DFT results

MgAl8 (I4/mmm) | DFT-r2SCAN | 3p orbital population per Al atom (occupied states): 2.2 | mean energy of the filled aluminum 3p states measured from the Fermi level: -4.27 eV
VCrIrAl (F-43m) | DFT-r2SCAN | 3d orbital population per V atom (occupied states): 3.8 | mean energy of the filled vanadium 3d states measured from the Fermi level: -2.58 eV | 3d orbital population per Cr atom (occupied states): 5.2 | mean energy of the filled chromium 3d states measured from the Fermi level: -2.20 eV | 5d orbital population per Ir atom (occupied states): 8.0 | mean energy of the filled iridium 5d states measured from the Fermi level: -4.09 eV
LiTlScBr5 (C2/c) | r2SCAN+rVV10 | 6s orbital population per Tl atom (occupied states): 2.0 | occupied Tl 6s band centre relative to the VBM: -3.28 eV | 6p orbital population per Tl atom (occupied states): 0.8 | 3d orbital population per Sc atom (occupied states): 1.5 | 4p orbital population per Br atom (occupied states): 5.5 | occupied Br 4p band centre relative to the VBM: -1.73 eV
Co5Ni3Al18 (Cm) | DFT-r2SCAN | 3d orbital population per Co atom (occupied states): 8.1 | mean energy of the filled cobalt 3d states measured from the Fermi level: -1.97 eV | 3d orbital population per Ni atom (occupied states): 8.9 | mean energy of the filled nickel 3d states measured from the Fermi level: -2.69 eV | 3p orbital population per Al atom (occupied states): 2.2 | mean energy of the filled aluminum 3p states measured from the Fermi level: -4.25 eV
Zr2Cu3Zn (P63/mmc) | DFT-r2SCAN | 4d orbital population per Zr atom (occupied states): 3.3 | mean energy of the filled zirconium 4d states measured from the Fermi level: -1.74 eV | 3d orbital population per Cu atom (occupied states): 9.7 | mean energy of the filled copper 3d states measured from the Fermi level: -3.17 eV | 3d orbital population per Zn atom (occupied states): 9.9 | mean energy of the filled zinc 3d states measured from the Fermi level: -7.23 eV
InVBr3 (Pnma) | r2SCAN+U+rVV10 | 5s orbital population per In atom (occupied states): 1.9 | occupied In 5s band centre relative to the VBM: -2.94 eV | 5p orbital population per In atom (occupied states): 0.9 | 3d orbital population per V atom (occupied states): 3.7 | occupied V 3d band centre relative to the VBM: -1.20 eV | 4p orbital population per Br atom (occupied states): 5.4
La2NiBi (Pnma) | r2SCAN+rVV10 | 5d orbital population per La atom (occupied states): 2.2 | mean energy of the filled lanthanum 5d states measured from the Fermi level: -1.99 eV | 4f orbital population per La atom (occupied states): 0.2 | mean energy of the filled lanthanum 4f states measured from the Fermi level: -1.58 eV | 3d orbital population per Ni atom (occupied states): 8.8 | mean energy of the filled nickel 3d states measured from the Fermi level: -1.83 eV
CoIr3 (Imm2) | DFT-r2SCAN | 3d orbital population per Co atom (occupied states): 7.6 | mean energy of the filled cobalt 3d states measured from the Fermi level: -2.91 eV | 5d orbital population per Ir atom (occupied states): 7.9 | mean energy of the filled iridium 5d states measured from the Fermi level: -3.92 eV
Hf2Rh2SbAs (Pm) | DFT-r2SCAN | 5d orbital population per Hf atom (occupied states): 2.9 | occupied Hf 5d band centre relative to the VBM: -2.57 eV | 4d orbital population per Rh atom (occupied states): 8.4 | occupied Rh 4d band centre relative to the VBM: -3.03 eV | 5s orbital population per Sb atom (occupied states): 1.5 | occupied Sb 5s band centre relative to the VBM: -10.32 eV
Sr2Pd4AuBi3 (P-4m2) | r2SCAN+rVV10 | 4d orbital population per Pd atom (occupied states): 9.4 | mean energy of the filled palladium 4d states measured from the Fermi level: -2.98 eV | 5d orbital population per Au atom (occupied states): 9.8 | mean energy of the filled gold 5d states measured from the Fermi level: -4.14 eV | 6s orbital population per Bi atom (occupied states): 1.7 | mean energy of the filled bismuth 6s states measured from the Fermi level: -11.40 eV
ZrRuPdGa (I-4m2) | DFT-r2SCAN | 4s orbital population per Ga atom (occupied states): 1.2 | mean energy of the filled gallium 4s states measured from the Fermi level: -7.13 eV | 4p orbital population per Ga atom (occupied states): 2.3 | mean energy of the filled gallium 4p states measured from the Fermi level: -3.42 eV
Sb(SeO3)F (P21/m) | r2SCAN+rVV10 | 5s orbital population per Sb atom (occupied states): 1.6 | occupied Sb 5s band centre relative to the VBM: -5.62 eV | 5p orbital population per Sb atom (occupied states): 1.3 | occupied Sb 5p band centre relative to the VBM: -4.12 eV | 4p orbital population per Se atom (occupied states): 2.1 | occupied Se 4p band centre relative to the VBM: -5.16 eV